Calculated properties

r2SCAN run on Ta2NbRu3GeSi2 in Amm2 finished: average distance d_avg from Nb to the 15 nearest atoms = 2.956 Å